We ran HSE on a V_{F} center in rhombohedral lithium hexafluoroantimonate(V) (LiSbF6) (space group R-3) and found that its (+1/0) CTL above the VBM is 4.66 eV, its (+1/0) CTL below the CBM is 3.11 eV, its (0/−1) CTL above the VBM is 5.76 eV and its (0/−1) CTL below the CBM is 2.01 eV.